{"formula": "Ti3Cu4", "sg": "I4/mmm", "xc": "EAM (force field)", "remark": "doubtful: it relaxed to a cell whose proportions differ from the given one's by over 8%", "cell volume V (Z = 2) [Å³]": 202.1}
{"formula": "Sc3AlTe4Se2", "sg": "I41/amd", "xc": "r2SCAN+rVV10", "volume of the unit cell [Å³]": 2252, "number of formula units Z": 8}
{"formula": "Ni8Pd2AlGa5", "sg": "I4/mmm", "xc": "PET-OMat-S (machine-learned potential)", "cell volume V [Å³]": 398.5, "number of formula units Z": 2}
{"formula": "CdSbSe2Cl", "sg": "C2/m", "xc": "r2SCAN+rVV10", "unit cell volume [Å³]": 523.6, "number of formula units Z": 4}
{"formula": "FeSn2F6", "sg": "P1", "xc": "r2SCAN+U", "cell volume [Å³]": 146.0, "number of atoms in the cell": 9, "volume per atom [Å³]": 16.22}
{"formula": "TiGeO4", "sg": "I-4m2", "xc": "PBEsol+U", "volume of the unit cell [Å³]": 133.1, "number of atoms in the cell": 12}
{"formula": "CeZrSbO6", "sg": "P312", "xc": "SevenNet-l3i5 (machine-learned potential)", "unit-cell volume [Å³]": 131.7, "number of atoms in the cell": 9, "volume per atom [Å³]": 14.63}
{"formula": "Ti3TaSn2", "sg": "P-3m1", "xc": "r2SCAN", "volume of the unit cell (6 atoms) [Å³]": 109.1}
{"formula": "HgV2O6", "sg": "C2/m", "xc": "r2SCAN+rVV10", "unit cell volume [Å³]": 216.4, "number of formula units Z": 2}
{"formula": "Cd2SnPbP4", "sg": "I-4", "xc": "optB88-vdW", "conventional cell volume [Å³]": 440.5, "number of formula units Z": 2}
{"formula": "AuBiO2", "sg": "P21/m", "xc": "AM05", "volume of the conventional unit cell (8 atoms) [Å³]": 138.7, "volume per atom [Å³]": 17.34}
{"formula": "SbS2", "sg": "C2/m", "xc": "r2SCAN+D4", "conventional cell volume [Å³]": 579.4, "number of formula units Z": 8}